DFT results

According to HSE06+SOC, the junction between In₀.₂₅Al₀.₁₈₇₅Ga₀.₅₆₂₅P and Ga₀.₃₁₂₅Al₀.₆₈₇₅As (substrate: GaAs(001)) has a conduction-band offset (Ga0.3125Al0.6875As minus In0.25Al0.1875Ga0.5625P) of 0.087 eV, a valence-band offset (In0.25Al0.1875Ga0.5625P minus Ga0.3125Al0.6875As) of -0.121 eV, a computed energy gap of In₀.₂₅Al₀.₁₈₇₅Ga₀.₅₆₂₅P of 1.988 eV and a computed energy gap of Ga0.3125Al0.6875As of 1.954 eV.

According to r2SCAN with HSE06 band edges, largely disordered AlZr on amorphous ZrO2 (remark: a learned potential made the glass; doubtful) has a hole Schottky barrier of 4.273 eV.